First-principles data

WC run on Sb₂OS₂ (C2/m) finished: cell volume V (20 atoms) = 420.1 Å³
DFT-r2SCAN run on CaMnHf2Se6 (P212121) finished: cell volume V = 1965 Å³, number of atoms in the cell = 80
PET-OMat-S (machine-learned potential) run on Cu3Au-type MnPt₃ finished: cell volume V = 60.36 Å³, number of atoms in the cell = 4
DFT-r2SCAN run on BeCd3Te2Se2 (Cmm2) finished: cell volume V (16 atoms) = 455.7 Å³
DFT-r2SCAN run on Sc2ZrO5 (Cmcm) finished: cell volume V (Z = 4) = 432.3 Å³
AM05 run on La2NiCuAs2 (P-6m2) finished: cell volume V = 122.4 Å³, number of formula units Z = 1
r2SCAN+rVV10 run on Bi₃La₁₀Sb₃ (P-62m) finished: cell volume V (16 atoms) = 533.9 Å³
DFT-r2SCAN run on Hf₇Pb₂O₁₆ (R-3) finished: cell volume V (hexagonal axes, Z = 3) = 949.5 Å³
DFT (LDA) run on alpha-quartz GeO₂ finished: cell volume V = 116.3 Å³, number of formula units Z = 3
SevenNet-l3i5 (machine-learned potential) run on IrCoW (Imma) finished: cell volume V = 165.5 Å³, number of atoms in the cell = 12
ωB97X run on BiMgKI₆ (P312) finished: cell volume V (Z = 1) = 394.2 Å³
DFT-PBEsol run on NbTiO4 (Cmmm) finished: cell volume V = 132.2 Å³, number of formula units Z = 2
DFT-r2SCAN run on Sn₃SiGe₄ (Amm2) finished: cell volume V = 430.8 Å³, number of atoms in the cell = 16
PBE+D3(BJ) run on Ga₈TeSSe₆ (Cm) finished: cell volume V (32 atoms) = 790.6 Å³
DFT-HSE06 run on VGaLi₂O₄ (I-4) finished: cell volume V (Z = 2) = 177.4 Å³
DFT-PBEsol run on PtLi₂H₄ (I4/mmm) finished: cell volume V = 127.5 Å³, number of formula units Z = 2
MS2 run on Ti2MoAl (P4/mmm) finished: cell volume V = 64.00 Å³, number of formula units Z = 1, volume per atom = 16.00 Å³
DFT-r2SCAN run on Ba2AuZn6Ga (C2/m) finished: cell volume V = 455.6 Å³, number of atoms in the cell = 20
SevenNet-0 (machine-learned potential) run on CdHfSi2O7 (C2) finished: cell volume V = 276.3 Å³, number of formula units Z = 2
r2SCAN+rVV10 run on TaPt (Pmma) finished: cell volume V = 64.14 Å³, number of atoms in the cell = 4, volume per atom = 16.04 Å³
DFT-r2SCAN run on Cd₁₂Ge₁₇B₈O₅₈ (P-4) finished: cell volume V = 1054 Å³, number of atoms in the cell = 95, volume per atom = 11.10 Å³
r2SCAN+rVV10 run on Ta8BiTe (I4mm) finished: cell volume V = 416.4 Å³, number of formula units Z = 2
r2SCAN+D3(BJ) run on VS₂ (Cmcm) finished: cell volume V (12 atoms) = 207.6 Å³, volume per atom = 17.30 Å³
r2SCAN+rVV10 run on InBS3 (P21/c) finished: cell volume V (Z = 4) = 425.0 Å³, volume per atom = 21.25 Å³
DFT-PBE run on Ga₃Ti (P4/mmm) finished: cell volume V = 69.34 Å³, number of formula units Z = 1
r2SCAN+rVV10 run on Ga₄ZnAs₄S (R3m) finished: cell volume V (hexagonal axes, Z = 3) = 658.5 Å³, volume per atom = 21.95 Å³
DFT (LDA) run on SbN2SeS (C2/m) finished: cell volume V = 448.9 Å³, number of atoms in the cell = 20, volume per atom = 22.45 Å³
DFT-PBEsol run on CrC2 (P6222) finished: cell volume V (Z = 3) = 62.68 Å³
r2SCAN+U run on Cr₄Rb₃O₁₂ (R3) finished: cell volume V (hexagonal axes, Z = 3) = 932.0 Å³
PET-MAD-S 1.6 (machine-learned potential) run on Cs2PdCl4 (P4/mmm) finished: cell volume V (7 atoms) = 260.7 Å³
r2SCAN+U run on VGa₂La₂O₇F (P4bm) finished: cell volume V = 385.8 Å³, number of formula units Z = 2, volume per atom = 14.84 Å³
DFT-r2SCAN run on Tl₂O (R-3m) finished: cell volume V (hexagonal axes) = 430.4 Å³, number of formula units Z = 6